DFT-r2SCAN run on Ti₄C₃N in R-3m, No. 166 finished: unit-cell volume (hexagonal axes, 24 atoms) = 239.3 Å³
DFT-PBEsol run on RbInBiH in P3m1, No. 156 finished: unit-cell volume (4 atoms) = 120.8 Å³, volume per atom = 30.20 Å³
PET-MAD-S 1.6 (machine-learned potential) run on SrSi₂ in P6₃mc, No. 186 finished: unit-cell volume (Z = 2) = 146.4 Å³
DFT-PBE run on Ti2TaNb in Fm-3m finished: unit-cell volume = 279.8 Å³, number of atoms in the cell = 16, volume per atom = 17.49 Å³
MACE-MPA-0 (machine-learned potential) run on Lu2Ge2O7 in P43212 finished: unit-cell volume = 559.6 Å³, number of atoms in the cell = 44, volume per atom = 12.72 Å³
optB86b-vdW run on AgNbO2F2 in Pc finished: unit-cell volume = 170.6 Å³, number of formula units Z = 2
DFT-PBEsol run on V₃Mn₂ReCo₃Pt₃ in P-1, No. 2 (remark: doubtful) finished: unit-cell volume = 149.6 Å³, number of formula units Z = 1
DFT-PBEsol run on YAuSn in P63mc finished: unit-cell volume = 136.8 Å³, number of formula units Z = 2
DFT-PBE run on ErNiAl₄ in Cmcm, No. 63 finished: unit-cell volume (Z = 4) = 410.2 Å³, volume per atom = 17.09 Å³
r2SCAN+rVV10 run on PbLuO₂F in Pnma, No. 62 finished: unit-cell volume = 322.4 Å³, number of atoms in the cell = 20
DFT-r2SCAN run on Nb₃WB₄ in Cm, No. 8 finished: unit-cell volume (Z = 2) = 177.6 Å³
DFT-r2SCAN run on La₃NiPt₂ZnSn₂ in Amm2, No. 38 finished: unit-cell volume (Z = 2) = 407.7 Å³
MS2 run on monoclinic GeP finished: unit-cell volume (24 atoms) = 552.5 Å³
r2SCAN+U run on Na₃VNF₅ in P-1, No. 2 finished: unit-cell volume (Z = 2) = 275.4 Å³
PET-OMat-S (machine-learned potential) run on AgP₃ in Pm-3m, No. 221 finished: unit-cell volume = 65.14 Å³, number of formula units Z = 1
PET-OMAD-S (machine-learned potential) run on Mg₂Ti₂Pd in I4/mmm, No. 139 finished: unit-cell volume (Z = 2) = 177.2 Å³
DFT-r2SCAN run on LiNbCu4 in F-43m finished: unit-cell volume = 314.5 Å³, number of atoms in the cell = 24
HSE06+D3 run on YCo3B2 in P6/mmm finished: unit-cell volume = 63.18 Å³, number of atoms in the cell = 6
DFT-PBEsol run on Be₃CdTe₄ in P-43m, No. 215 finished: unit-cell volume = 199.6 Å³, number of formula units Z = 1
rVV10 run on N in P42/mnm (remark: doubtful: two programs disagree under rVV10) finished: unit-cell volume (4 atoms) = 78.95 Å³
DFT-r2SCAN run on HfMnCoSn in F-43m, No. 216 finished: unit-cell volume (16 atoms) = 237.8 Å³, volume per atom = 14.86 Å³
DFT-PBE run on Ni₃Cu₅ in P2/m, No. 10 finished: unit-cell volume (Z = 1) = 91.51 Å³, volume per atom = 11.44 Å³
r2SCAN+rVV10 run on ZnInCl₃ in Cc, No. 9 finished: unit-cell volume (20 atoms) = 552.4 Å³, volume per atom = 27.62 Å³
r2SCAN+U+rVV10 run on Bi₃NiO₆ in P-1, No. 2 finished: unit-cell volume = 885.0 Å³, number of atoms in the cell = 60